DFT results

When ordered Ge0.5Si0.5F3 in No. 69 is calculated with r2SCAN+rVV10, the V_zz at the Ge nucleus is 4.23 ×10²¹ V/m², the asymmetry parameter η of the Ge EFG tensor is 0.91, the Ge quadrupolar coupling magnitude is 20.1 MHz, the highest pure quadrupole resonance frequency of germanium is 3.11 MHz, the V_zz at the Si nucleus is 1.40 ×10²¹ V/m² and the asymmetry parameter η of the Si EFG tensor is 0.62.
We ran r2SCAN meta-GGA on Mg14GaBi in No. 187 and found that its V_zz at the Bi nucleus is 18.6 ×10²¹ V/m², its asymmetry parameter η of the Bi EFG tensor is 0.00, its Bi quadrupolar coupling magnitude is 190 MHz and its highest pure quadrupole resonance frequency of bismuth is 31.6 MHz.
When Ti3MnPd2Al3 in No. 189 is calculated with r2SCAN meta-GGA, the V_zz at the Al nucleus is 0.83 ×10²¹ V/m², the asymmetry parameter η of the Al EFG tensor is 0.29, the Al quadrupolar coupling magnitude is 2.95 MHz and the highest pure quadrupole resonance frequency of aluminum is 0.872 MHz.
We ran r2SCAN meta-GGA on TiTa5Ir2 in P-4m2 and found that its V_zz at the Ti nucleus is 1.33 ×10²¹ V/m², its asymmetry parameter η of the Ti EFG tensor is 0.00, its Ti quadrupolar coupling magnitude is 7.92 MHz and its highest pure quadrupole resonance frequency of titanium is 1.70 MHz.
When CaMgCo2Ge2 in No. 164 is calculated with r2SCAN meta-GGA, the V_zz at the Ca nucleus is -1.06 ×10²¹ V/m², the asymmetry parameter η of the Ca EFG tensor is 0.21, the Ca quadrupolar coupling magnitude is 1.04 MHz, the highest pure quadrupole resonance frequency of calcium is 0.223 MHz, the V_zz at the Mg nucleus is 1.66 ×10²¹ V/m² and the asymmetry parameter η of the Mg EFG tensor is 0.19.
When AuSnTe in No. 198 is calculated with r2SCAN+rVV10, the V_zz at the Sn nucleus is 9.12 ×10²¹ V/m², the asymmetry parameter η of the Sn EFG tensor is 0.00, the V_zz at the Te nucleus is -10.3 ×10²¹ V/m² and the asymmetry parameter η of the Te EFG tensor is 0.00.
We ran r2SCAN meta-GGA on Al3BN4 in No. 8 and found that its V_zz at the B nucleus is -0.81 ×10²¹ V/m², its asymmetry parameter η of the B EFG tensor is 0.51, its B quadrupolar coupling magnitude is 0.792 MHz and its highest pure quadrupole resonance frequency of boron is 0.412 MHz.
We ran r2SCAN meta-GGA on YRhBi in No. 62 and found that its V_zz at the Y nucleus is -2.17 ×10²¹ V/m², its asymmetry parameter η of the Y EFG tensor is 0.34, its V_zz at the Rh nucleus is 3.42 ×10²¹ V/m², its asymmetry parameter η of the Rh EFG tensor is 0.57, its V_zz at the Bi nucleus is 20.5 ×10²¹ V/m² and its asymmetry parameter η of the Bi EFG tensor is 0.16.
We ran r2SCAN meta-GGA on Ba2MgPtO6 in No. 225 and found that its V_zz at the Ba nucleus is 0.00 ×10²¹ V/m², its V_zz at the Mg nucleus is 0.00 ×10²¹ V/m², its V_zz at the Pt nucleus is 0.00 ×10²¹ V/m², its V_zz at the O nucleus is 11.1 ×10²¹ V/m², its asymmetry parameter η of the O EFG tensor is 0.00 and its O quadrupolar coupling magnitude is 6.85 MHz.
We ran r2SCAN+rVV10 on Fr4InSbCl12 in No. 123 and found that its V_zz at the Sb nucleus is -0.79 ×10²¹ V/m², its asymmetry parameter η of the Sb EFG tensor is 0.00, its Sb quadrupolar coupling magnitude is 10.3 MHz and its highest pure quadrupole resonance frequency of antimony is 3.10 MHz.
We ran r2SCAN+rVV10 on K3LaY2Te6 in No. 12 and found that its V_zz at the La nucleus is 1.81 ×10²¹ V/m², its asymmetry parameter η of the La EFG tensor is 0.06, its La quadrupolar coupling magnitude is 9.03 MHz, its highest pure quadrupole resonance frequency of lanthanum is 1.93 MHz, its V_zz at the Y nucleus is 0.083 ×10²¹ V/m² and its asymmetry parameter η of the Y EFG tensor is 0.61.
When Fr2Ga2Sb2O7 in No. 164 is calculated with r2SCAN meta-GGA, the V_zz at the Fr nucleus is 11.3 ×10²¹ V/m², the asymmetry parameter η of the Fr EFG tensor is 0.00, the V_zz at the Ga nucleus is -2.16 ×10²¹ V/m², the asymmetry parameter η of the Ga EFG tensor is 0.00, the Ga quadrupolar coupling magnitude is 8.92 MHz and the highest pure quadrupole resonance frequency of gallium is 4.46 MHz.
We ran r2SCAN meta-GGA on BaLa2Zn6 in No. 191 and found that its V_zz at the Ba nucleus is 7.95 ×10²¹ V/m², its asymmetry parameter η of the Ba EFG tensor is 0.00, its Ba quadrupolar coupling magnitude is 45.4 MHz, its highest pure quadrupole resonance frequency of barium is 22.7 MHz, its V_zz at the La nucleus is -0.75 ×10²¹ V/m² and its asymmetry parameter η of the La EFG tensor is 0.00.
When Ni2RhSn in No. 12 is calculated with r2SCAN meta-GGA, the V_zz at the Rh nucleus is 4.40 ×10²¹ V/m², the asymmetry parameter η of the Rh EFG tensor is 0.36, the V_zz at the Sn nucleus is -3.57 ×10²¹ V/m² and the asymmetry parameter η of the Sn EFG tensor is 0.09.
We ran r2SCAN+rVV10 on RbYMgTe3 in No. 63 and found that its V_zz at the Rb nucleus is 0.31 ×10²¹ V/m², its asymmetry parameter η of the Rb EFG tensor is 0.84, its Rb quadrupolar coupling magnitude is 0.992 MHz, its highest pure quadrupole resonance frequency of rubidium is 0.551 MHz, its V_zz at the Y nucleus is 3.60 ×10²¹ V/m² and its asymmetry parameter η of the Y EFG tensor is 0.09.
When Pd3Zn in No. 139 is calculated with r2SCAN meta-GGA, the V_zz at the Zn nucleus is 0.11 ×10²¹ V/m², the asymmetry parameter η of the Zn EFG tensor is 0.00, the Zn quadrupolar coupling magnitude is 0.322 MHz and the highest pure quadrupole resonance frequency of zinc is 0.097 MHz.
We ran r2SCAN meta-GGA on LaScSn6 in No. 123 and found that its V_zz at the La nucleus is 2.90 ×10²¹ V/m², its asymmetry parameter η of the La EFG tensor is 0.00, its La quadrupolar coupling magnitude is 14.4 MHz, its highest pure quadrupole resonance frequency of lanthanum is 3.09 MHz, its V_zz at the Sc nucleus is -0.66 ×10²¹ V/m² and its asymmetry parameter η of the Sc EFG tensor is 0.00.
When Ba2YMg2Bi4 in No. 12 is calculated with r2SCAN+rVV10, the V_zz at the Ba nucleus is 0.93 ×10²¹ V/m², the asymmetry parameter η of the Ba EFG tensor is 0.74, the Ba quadrupolar coupling magnitude is 5.29 MHz, the highest pure quadrupole resonance frequency of barium is 2.87 MHz, the V_zz at the Y nucleus is -2.34 ×10²¹ V/m² and the asymmetry parameter η of the Y EFG tensor is 0.69.
We ran r2SCAN+rVV10 on TaWTeSe3 in No. 6 and found that its V_zz at the Ta nucleus is -16.7 ×10²¹ V/m², its asymmetry parameter η of the Ta EFG tensor is 0.16, its Ta quadrupolar coupling magnitude is 1282 MHz, its highest pure quadrupole resonance frequency of tantalum is 274 MHz, its V_zz at the W nucleus is -15.4 ×10²¹ V/m² and its asymmetry parameter η of the W EFG tensor is 0.23.
When Ba2Pt4Bi3Sb in No. 115 is calculated with r2SCAN+rVV10, the V_zz at the Ba nucleus is -0.79 ×10²¹ V/m², the asymmetry parameter η of the Ba EFG tensor is 0.71, the Ba quadrupolar coupling magnitude is 4.49 MHz, the highest pure quadrupole resonance frequency of barium is 2.43 MHz, the V_zz at the Sb nucleus is -13.0 ×10²¹ V/m² and the asymmetry parameter η of the Sb EFG tensor is 0.00.
When Tm8CoIn3 in P63mc is calculated with r2SCAN meta-GGA, the V_zz at the Co nucleus is 1.09 ×10²¹ V/m², the asymmetry parameter η of the Co EFG tensor is 0.00, the Co quadrupolar coupling magnitude is 11.1 MHz, the highest pure quadrupole resonance frequency of cobalt is 2.38 MHz, the V_zz at the In nucleus is 4.97 ×10²¹ V/m² and the asymmetry parameter η of the In EFG tensor is 0.82.
When SrZnGa in No. 44 is calculated with r2SCAN meta-GGA, the V_zz at the Zn nucleus is 7.52 ×10²¹ V/m², the asymmetry parameter η of the Zn EFG tensor is 0.23, the Zn quadrupolar coupling magnitude is 22.2 MHz, the highest pure quadrupole resonance frequency of zinc is 6.59 MHz, the V_zz at the Ga nucleus is 4.80 ×10²¹ V/m² and the asymmetry parameter η of the Ga EFG tensor is 0.03.
We ran r2SCAN meta-GGA on MgAgSn in No. 139 and found that its V_zz at the Mg nucleus is 0.11 ×10²¹ V/m², its asymmetry parameter η of the Mg EFG tensor is 0.00, its Mg quadrupolar coupling magnitude is 0.546 MHz, its highest pure quadrupole resonance frequency of magnesium is 0.164 MHz, its V_zz at the Ag nucleus is 0.97 ×10²¹ V/m² and its asymmetry parameter η of the Ag EFG tensor is 0.00.
When Ba6Rh2S in R-3 is calculated with r2SCAN meta-GGA, the V_zz at the Ba nucleus is -9.64 ×10²¹ V/m², the asymmetry parameter η of the Ba EFG tensor is 0.38, the Ba quadrupolar coupling magnitude is 55.0 MHz, the highest pure quadrupole resonance frequency of barium is 28.2 MHz, the V_zz at the Rh nucleus is -1.93 ×10²¹ V/m² and the asymmetry parameter η of the Rh EFG tensor is 0.00.